- B2 RuSc in Pm-3m, +1% biaxial strain in the (001) plane: PBEsol+SOC density of states within about 0.2 eV of the Fermi level 0.926 states/eV per atom, mean Fermi velocity 5.091 10⁵ m/s
- HgMgCl₃ in Immm: r2SCAN+rVV10 density 4.25 g/cm³, energy above competing phases 159 meV/atom, cohesive energy 2.77 eV/atom